Calculated properties

We ran r2SCAN+rVV10 on amorphous Zr$_{0.9}$Ba$_{0.1}$O$_{0.95}$N$_{0.63}$ (remark: a learned potential made the glass) and found that its phonon contribution to the entropy at 300 K is 2.41 k_B per atom and its zero-point energy (ZPE) is 66.0 meV/atom.

We ran r2SCAN on amorphous Fe$_{56}$Ni$_{20}$Nb$_{16}$Co$_{8}$ (remark: a learned potential made the glass; some cells are partly ordered) and found that its phonon contribution to the entropy at 300 K is 3.73 k_B per atom and its zero-point energy (ZPE) is 34.8 meV/atom.

We ran r2SCAN+rVV10 on amorphous Si$_{0.31}$Al$_{0.29}$B$_{0.29}$La$_{0.11}$O$_{0.69}$N$_{0.64}$ (remark: a learned potential made the glass) and found that its phonon contribution to the entropy at 300 K is 1.58 k_B per atom and its zero-point energy (ZPE) is 105 meV/atom.

When amorphous Te$_{63}$Si$_{37}$ is calculated with r2SCAN+rVV10 (remark: a learned potential made the glass), the phonon contribution to the entropy at 300 K is 4.79 k_B per atom and the zero-point energy (ZPE) is 32.6 meV/atom.

We ran r2SCAN+rVV10 on amorphous Ge$_{41}$Te$_{22}$As$_{21}$Se$_{16}$ (remark: a learned potential made the glass) and found that its phonon contribution to the entropy at 300 K is 4.94 k_B per atom and its zero-point energy (ZPE) is 25.4 meV/atom.

When amorphous ZnO-Ga$_{2}$O$_{3}$-SnO$_{2}$ (molar ratio 47.1:17.6:35.3) is calculated with r2SCAN+rVV10 (remark: a learned potential made the glass), the phonon contribution to the entropy at 300 K is 2.51 k_B per atom and the zero-point energy (ZPE) is 65.7 meV/atom.

We ran r2SCAN+rVV10 on amorphous Se$_{50}$Sb$_{35}$Ge$_{15}$ (remark: a learned potential made the glass) and found that its phonon contribution to the entropy at 300 K is 5.24 k_B per atom and its zero-point energy (ZPE) is 23.3 meV/atom.

We ran r2SCAN+rVV10 on amorphous Ti50Nb32La18 oxide (remark: a learned potential made the glass) and found that its phonon contribution to the entropy at 300 K is 2.32 k_B per atom and its zero-point energy (ZPE) is 70.6 meV/atom.

We ran r2SCAN on amorphous Ca$_{70}$Ti$_{30}$ (remark: a learned potential made the glass; the alloy has partly unmixed) and found that its phonon contribution to the entropy at 300 K is 4.76 k_B per atom and its zero-point energy (ZPE) is 24.8 meV/atom.

We ran r2SCAN+rVV10 on amorphous Ge$_{38}$Te$_{35}$Si$_{27}$ (remark: a learned potential made the glass) and found that its phonon contribution to the entropy at 300 K is 4.43 k_B per atom and its zero-point energy (ZPE) is 33.3 meV/atom.

We ran r2SCAN+rVV10 on amorphous Nb36Ti36Ta28 oxide (remark: a learned potential made the glass) and found that its phonon contribution to the entropy at 300 K is 2.30 k_B per atom and its zero-point energy (ZPE) is 72.7 meV/atom.

When amorphous Hf59Al29Zr12 oxide is calculated with r2SCAN+rVV10 (remark: a learned potential made the glass), the phonon contribution to the entropy at 300 K is 2.20 k_B per atom and the zero-point energy (ZPE) is 73.6 meV/atom.

When amorphous Se$_{57}$As$_{21}$In$_{17}$Ag$_{5}$ is calculated with r2SCAN+rVV10 (remark: a learned potential made the glass), the phonon contribution to the entropy at 300 K is 5.14 k_B per atom and the zero-point energy (ZPE) is 24.2 meV/atom.

When amorphous Co$_{68}$Nb$_{16}$Si$_{16}$ is calculated with r2SCAN (remark: a learned potential made the glass), the phonon contribution to the entropy at 300 K is 3.40 k_B per atom and the zero-point energy (ZPE) is 39.5 meV/atom.

When amorphous Si$_{0.95}$Al$_{0.05}$O$_{0.21}$N$_{1.18}$ is calculated with r2SCAN+rVV10 (remark: a learned potential made the glass), the phonon contribution to the entropy at 300 K is 1.24 k_B per atom and the zero-point energy (ZPE) is 110 meV/atom.

When amorphous Ta$_{2}$O$_{5}$-HfO$_{2}$-SrO-ZrO$_{2}$ (molar ratio 26.6:38:19:16.5) is calculated with r2SCAN+rVV10 (remark: a learned potential made the glass), the phonon contribution to the entropy at 300 K is 2.53 k_B per atom and the zero-point energy (ZPE) is 67.9 meV/atom.